First-principles data

## PbZr2AsTe2 (space group P-4m2)
r²SCAN+D3(BJ) results
unit cell volume: 142.2 Å³
number of formula units Z: 1

## elemental silver
SevenNet-0 (machine-learned potential) results
unit cell volume (4 atoms): 72.37 Å³
volume per atom: 18.09 Å³